Ta2AlSn3 [Fmm2] was studied in PET-OMat-S (machine-learned potential), where its cell volume V (24 atoms) equals 545.5 Å³.
orthorhombic Ta4Ni2Pt3 [Imm2] was studied in DFT (r2SCAN), where its cell volume V equals 273.1 Å³ and its number of atoms in the cell equals 18.
Within DFT (r2SCAN), Au3Cu3P2S8 [P1] is found to have a cell volume V (16 atoms) of 316.5 Å³.
rhombohedral CsBrF6 (cesium hexafluorobromate) [R-3m] was studied in HISS+SOC, where its cell volume V (hexagonal axes, Z = 3) equals 479.2 Å³ and its volume per atom equals 19.97 Å³.
cubic RuGe [Pm-3m] was studied in DFT (r2SCAN), where its cell volume V (2 atoms) equals 27.26 Å³.
rhombohedral In3Se4 [R-3m] was studied in r2SCAN+rVV10, where its cell volume V (hexagonal axes) equals 529.0 Å³ and its number of formula units Z equals 3.
trigonal CaI2 (calcium iodide) [P-3m1] was studied in r2SCAN+rVV10, where its cell volume V equals 120.5 Å³ and its number of formula units Z equals 1.
rhombohedral Cd7S3SeTe3 [R3m] was studied in PET-OMat-S (machine-learned potential), where its cell volume V (hexagonal axes, Z = 3) equals 1295 Å³.
Co2V2O7 [C2/m] was studied in r2SCAN+U, where its cell volume V (22 atoms) equals 264.2 Å³ and its volume per atom equals 12.01 Å³.
Within DFT (r2SCAN), orthorhombic ordered Sc0.5Ga0.5N [Pmn21] is found to have a cell volume V (24 atoms) of 277.4 Å³ and a volume per atom of 11.56 Å³.
Within DFT (r2SCAN), monoclinic Mg2Pd8Bi [C2/m] is found to have a cell volume V of 352.2 Å³ and a number of atoms in the cell of 22.
Within vdW-DF2, monoclinic Hf3N4 (hafnium(IV) nitride) [C2/m] is found to have a cell volume V (Z = 2) of 194.1 Å³.